First-principles data

Fr₂TlCrF₆ (space group Fm-3m)
functional: r2SCAN with spin–orbit coupling
μ_orb of Cr (spins ∥ a): -0.028 Bohr magnetons

Ag₂IrF₈ (space group C2/m)
functional: hybrid DFT (HSE06)
calculated electronic band gap: 0.00 eV